Crystal; Space group; Functional; Electron effective mass me* along the b direction [mₑ]; Electron effective mass along an axis tilted 9 degrees from [101] [mₑ]; Electron effective mass along an axis tilted 12 degrees from [101̄] [mₑ]
Ag2Mn2GeS6; C2/m; r²SCAN; 0.57; 0.67; 1.4